First-principles data

* SnSi4GeC4 [Cm]: DFT (PBE) cell volume (20 atoms) 266.8 Å³